{"compound": "In₃As₂", "space_group": "R3̄m", "method": "optB88-vdW", "cell volume V (hexagonal axes, 15 atoms) [Å³]": 379.4}